Task: estimate the r²SCAN result for CaMn3Ge in P4/nmm.
Answer: unit cell volume 189.7 Å³ and number of atoms in the cell 10

Task: estimate the PET-OMat-S (machine-learned potential) result for InAl4P4As in R3m.
Answer: unit cell volume (hexagonal axes) 672.6 Å³, number of formula units Z 3 and volume per atom 22.42 Å³

Q: What does r²SCAN give for CsPt2In intermetallic in C2/c?
A: The unit cell volume (16 atoms) is 412.0 Å³ and the volume per atom is 25.75 Å³.

Task: estimate the HSE result for ZnSbSe2I in C2/m.
Answer: unit cell volume 542.5 Å³, number of formula units Z 4 and volume per atom 27.13 Å³

Task: estimate the Stillinger-Weber (force field) result for Hg6S5Te in P3m1.
Answer: unit cell volume (Z = 1) 315.7 Å³

Q: What does rev-vdW-DF2 give for hafnium ditelluride in P63/mmc?
A: The unit cell volume is 182.0 Å³ and the number of atoms in the cell is 6.

Task: estimate the r²SCAN result for YbThC2H2 in Cm.
Answer: unit cell volume 167.5 Å³ and number of formula units Z 2

Q: What does GGA-PBEsol give for Al3GaO6 (aluminum gallium oxide) in Cm?
A: The unit cell volume is 195.3 Å³ and the number of formula units Z is 2.

Q: What does PET-MAD-S 1.6 (machine-learned potential) give for In2Al2PSb3 in P3m1?
A: The unit cell volume is 237.9 Å³, the number of formula units Z is 1 and the volume per atom is 29.74 Å³.

Q: What does r²SCAN give for ZrRuAuZn intermetallic in Pmmm?
A: The unit cell volume (Z = 1) is 65.16 Å³.

Task: estimate the r2SCAN+rVV10 result for InGeTe3 in R-3.
Answer: unit cell volume (hexagonal axes) 954.6 Å³ and number of atoms in the cell 30

Q: What does revPBE give for GaB2As3 in Imm2?
A: The unit cell volume is 208.1 Å³, the number of formula units Z is 2 and the volume per atom is 17.34 Å³.

Q: What does r²SCAN give for MgRhCuIn in Pmmm?
A: The unit cell volume (4 atoms) is 62.64 Å³.

Q: What does r²SCAN give for CaNdNi6 in Pm?
A: The unit cell volume is 346.8 Å³, the number of atoms in the cell is 24 and the volume per atom is 14.45 Å³.

Q: What does SevenNet-0 (machine-learned potential) give for InAlO3 (indium aluminum oxide) in P63/mmc?
A: The unit cell volume (Z = 2) is 112.6 Å³.

Q: What does vdW-DF-cx give for lithium tetraiodoaluminate in I-4?
A: The unit cell volume is 454.5 Å³, the number of formula units Z is 2 and the volume per atom is 37.87 Å³.

Q: What does r²SCAN give for Cs5Ac2F12 (cesium actinium fluoride) in C2/m?
A: The unit cell volume (38 atoms) is 939.4 Å³ and the volume per atom is 24.72 Å³.

Task: estimate the GGA-PBEsol result for Fe2PtNi intermetallic in Pmmm.
Answer: unit cell volume 48.59 Å³ and number of formula units Z 1

Q: What does SevenNet-0 (machine-learned potential) give for Ti2Ru2Co2ZnAl in P-4m2?
A: The unit cell volume (Z = 1) is 106.9 Å³.

Q: What does r2SCAN+rVV10 give for HgBeTe2 (mercury beryllium telluride) in Pna21?
A: The unit cell volume is 443.0 Å³ and the number of atoms in the cell is 16.

Task: estimate the r2SCAN+SOC result for ZrTaNb2N4 in P4mm.
Answer: unit cell volume 88.18 Å³ and number of formula units Z 1

Task: estimate the r²SCAN result for CrFe2GaGe2 in Cmmm.
Answer: unit cell volume (12 atoms) 181.6 Å³

Q: What does PET-OMat-S (machine-learned potential) give for Zr6AlAs2 (zirconium aluminum arsenide) in P-62m?
A: The unit cell volume is 184.0 Å³ and the number of atoms in the cell is 9.

Q: What does HSE give for Ni6Al5Sn in Cmmm?
A: The unit cell volume is 296.6 Å³, the number of formula units Z is 2 and the volume per atom is 12.36 Å³.